{"formula": "orthorhombic TiSiGe", "sg": "Amm2, no. 38", "xc": "CHGNet 0.3.0 (machine-learned potential)", "unit cell volume (Z = 4) [Å³]": 181.9}
{"formula": "tetragonal Ca2SeTe", "sg": "P4/mmm, no. 123", "xc": "PET-OMAD-S (machine-learned potential)", "cell volume [Å³]": 113.4, "number of formula units Z": 1}
{"formula": "trigonal SbAl3P4", "sg": "P3m1, no. 156", "xc": "PET-OMat-S (machine-learned potential)", "unit cell volume (Z = 1) [Å³]": 184.7}
{"formula": "tetragonal ZrTa2Si2 (zirconium tantalum silicide)", "sg": "P4/mbm, no. 127", "xc": "DFT-r2SCAN", "unit cell volume [Å³]": 164.9, "number of formula units Z": 2}
{"formula": "tetragonal Sn3Ge2C", "sg": "I-4m2, no. 119", "xc": "DFT-r2SCAN", "unit cell volume [Å³]": 288.7, "number of atoms in the cell": 12}
{"formula": "Ca2MgAsSb", "sg": "Cmc21", "xc": "DFT (LDA)", "volume of the conventional unit cell [Å³]": 529.3, "number of formula units Z": 4}
{"formula": "orthorhombic FeNi4 intermetallic", "sg": "Immm, no. 71", "xc": "DFT-r2SCAN", "cell volume V [Å³]": 107.8, "number of formula units Z": 2}
{"formula": "triclinic Pt2Te2ClF3", "sg": "P1, no. 1", "xc": "rVV10", "unit cell volume (Z = 1) [Å³]": 165.3}